DFT results

## matlockite-type BiOI
r2SCAN+D3 results
top Γ-point phonon frequency ν_max with the long-range dipole-dipole (LO-TO) correction: 498 cm⁻¹